Crystal, Space group, Case, Method, Remark, Result
orthorhombic Hf2CuLaN4, Cmcm, T = 300 K, DFT (r2SCAN), -, phonon frequency below which 50% of the heat is carried 69 cm^-1; phonon frequency below which 90% of the heat is carried 202 cm^-1
rhombohedral CdCa4Te5, R-3m, -, r2SCAN+rVV10, -, mean Bader basin volume V_Bader of Ca 14.7 Å³; mean Bader basin volume V_Bader of Cd 20.0 Å³; mean Bader basin volume V_Bader of Te 46.5 Å³
tetragonal Zn3Au5, P4/mmm, +1% (001) biaxial strain, DFT (r2SCAN), -, unit-cell parameter a 3.270 angstrom; unit-cell edge length c 12.13 angstrom; density ρ 15.12 g/cm³; average nearest-neighbor distance 2.704 angstrom; shortest bond length from Au to its first coordination sphere 2.681 angstrom; maximum distance from Au to its first-shell neighbors 3.270 angstrom
orthorhombic Ni4ZrSc2Si4, Immm, -, DFT (r2SCAN), -, stiffness coefficient c11 284 GPa; stiffness coefficient c12 102 GPa; stiffness coefficient c13 92.6 GPa; stiffness coefficient c22 310 GPa; stiffness coefficient c23 75.5 GPa; stiffness coefficient c33 315 GPa
hexagonal Al2Pt3Sc (10-10), P63/mmc, 7.4 Å thick film, r2SCAN+SOC, -, workfunction 4.55 eV
orthorhombic NbCa2O3N, Cmc21, -, DFT (r2SCAN), -, highest linear electro-optical (Pockels) coefficient 15.6 pm/V; maximum n³r 164 pm/V; max. EO figure of merit n³r/εr (εr parallel to the field) 8.98 pm/V
monoclinic SnZn3Na2P4, Cm, -, hybrid DFT (HSE06), -, calculated Eg 0.97 eV
Na4SrGe2Se6, C2, -, DFT (r2SCAN), -, r2SCAN gap without SOC 2.56 eV
OsSbSe, P21/c, "N on Se's site, in the growth that favours it most", r2SCAN with HSE06 band edges, further charges may be stable, formation energy with the Fermi level at midgap 3.74 eV
tetragonal TaNiO4, I41md, -, r2SCAN+U, -, average phonon frequency of the Ni atoms 277 cm^-1; average phonon frequency of the Ta atoms 154 cm^-1; average phonon frequency of the O atoms 446 cm^-1
monoclinic W8BeMg15O40, Cm, -, r2SCANh, -, calculated Eg 3.71 eV
triclinic Au13Si2, P-1, -, DFT (r2SCAN), -, zz component of the Si electric-field-gradient tensor in its principal axis system -1.63 ×10²¹ V/m²; electric field gradient asymmetry η at the silicon nucleus 0.62
tetragonal ordered CaMg0.5Zn1.5Au2, P-4m2, -, DFT (r2SCAN), -, bulk modulus B0 72 GPa
tetragonal Rh5Hf4Y, P4/mmm, -, DFT (r2SCAN), -, mean Bader basin volume V_Bader of Y 15.7 Å³; mean Bader basin volume V_Bader of Hf 13.1 Å³; mean Bader basin volume V_Bader of Rh 22.2 Å³
Cs2RuF6, I4/mmm, -, DFT (r2SCAN), -, mean atomic spin moment of ruthenium including its induced spin density 2 μB
hexagonal RaK3I4, P63/mmc, -, r2SCAN+rVV10, -, number of electrons per f.u. not assigned to any atom 0.09